Simulation summary

BaEu2ZnO5 (Pnma) / HSE06+D3 / theoretical bandgap 3.21 eV
K3SeO4F (I4/mcm, no. 140), +0.75% [100]/[001] shear strain / DFT (PBEsol) / theoretical bandgap 4.08 eV